First-principles data

Within r²SCAN, Rh6TiSc5 (Cmmm, no. 65) is found to have a cell volume (24 atoms) of 390.2 Å³.
Gd3GaC (Pm-3m) was studied in HSE06, where its volume of the conventional unit cell equals 119.7 Å³ and its number of atoms in the cell equals 5.
TiPdCa2O6 (P21/c, no. 14) was studied in r²SCAN, where its unit cell volume (Z = 2) equals 225.2 Å³ and its volume per atom equals 11.26 Å³.
Within rigid-ion Morse (force field), CaO (Pm-3m) is found to have a conventional cell volume (2 atoms) of 23.92 Å³ and a volume per atom of 11.96 Å³.
Within PBEsol, Zr3SrBa2O9 (Cmmm, no. 65) is found to have a volume of the unit cell (Z = 2) of 435.5 Å³.
Within r²SCAN+U, VGa2O4 (Imma, no. 74) is found to have a unit cell volume of 292.3 Å³ and a number of formula units Z of 4.
ScTiFe4 (F-43m) was studied in PBEsol (remark: doubtful), where its cell volume (Z = 4) equals 308.0 Å³ and its volume per atom equals 12.83 Å³.
In2Ag2SeTe3 (C2, no. 5) was studied in PET-OMAD-S (machine-learned potential), where its unit cell volume (16 atoms) equals 505.5 Å³.
Within r²SCAN-L, TaCl4 (C2/m) is found to have a volume of the unit cell (20 atoms) of 514.2 Å³.
ZrHf3 (P-6m2, no. 187) was studied in HISS+SOC, where its cell volume (4 atoms) equals 91.99 Å³.
Within WC, AuBr (Fm-3m) is found to have a volume of the unit cell (Z = 4) of 183.5 Å³.
HfSi5N8 (I-4) was studied in PET-OMat-S (machine-learned potential), where its volume of the unit cell (28 atoms) equals 299.1 Å³.
Si3Ge5 (P-43m, no. 215) was studied in PBE, where its unit cell volume equals 180.2 Å³, its number of atoms in the cell equals 8 and its volume per atom equals 22.52 Å³.
B1 calcium selenide was studied in LDA, where its volume of the unit cell (Z = 4) equals 194.2 Å³ and its volume per atom equals 24.27 Å³.
LuAlO3 (P63/mmc) was studied in HSE06, where its volume of the unit cell equals 113.3 Å³ and its number of formula units Z equals 2.
Mn2YBaO6 (C2/m, no. 12) was studied in r²SCAN, where its cell volume equals 460.0 Å³, its number of atoms in the cell equals 40 and its volume per atom equals 11.50 Å³.
Within PBEsol, Zn5MgTe6 (P3m1, no. 156) is found to have a cell volume V of 345.5 Å³ and a number of atoms in the cell of 12.
Within PBE+U, zinc-blende CdSe (F-43m) is found to have a volume of the conventional unit cell of 238.5 Å³ and a number of atoms in the cell of 8.
Ga2CS (I-42d) was studied in PBEsol, where its unit cell volume equals 250.5 Å³, its number of formula units Z equals 4 and its volume per atom equals 15.66 Å³.
S (Cmcm) was studied in optB86b-vdW, where its unit cell volume (8 atoms) equals 188.7 Å³ and its volume per atom equals 23.59 Å³.
Within PBEsol, In2Au (R-3m, no. 166) is found to have a unit cell volume (hexagonal axes, 9 atoms) of 211.3 Å³.
AlB2-type TaB2 (P6/mmm) was studied in HSE06, where its volume of the unit cell (3 atoms) equals 27.20 Å³ and its volume per atom equals 9.067 Å³.
LaCuOS (P4/nmm) was studied in rVV10, where its conventional cell volume equals 139.1 Å³ and its number of formula units Z equals 2.
Within PBEsol, Au3Cr (Pm-3m, no. 221) is found to have a unit-cell volume of 66.11 Å³ and a number of atoms in the cell of 4.
Within r²SCAN, RbNaPtF6 (P312) is found to have a cell volume (9 atoms) of 165.7 Å³.
Within SevenNet-0 (machine-learned potential), ZrHfSrBaO6 (F-43m, no. 216) is found to have a unit cell volume of 592.4 Å³ and a number of formula units Z of 4.
Within r²SCAN, PrOS (Cmce, no. 64) is found to have a unit-cell volume (24 atoms) of 456.7 Å³.
TlAs (P4/nmm, no. 129) was studied in r²SCAN+rVV10, where its cell volume (4 atoms) equals 100.1 Å³.
Within r²SCAN, In2AlN2 (I-4m2) is found to have a cell volume V (10 atoms) of 151.6 Å³.
Within PET-OMat-S (machine-learned potential), CuGaSeTe (I212121) is found to have a unit cell volume of 405.8 Å³ and a number of formula units Z of 4.
NiIrMnMo (Pmmm, no. 47) was studied in r²SCAN (remark: doubtful), where its volume of the conventional unit cell equals 52.84 Å³ and its number of atoms in the cell equals 4.
RhPt2Fe (I-4m2, no. 119) was studied in LDA, where its cell volume V equals 108.4 Å³ and its number of atoms in the cell equals 8.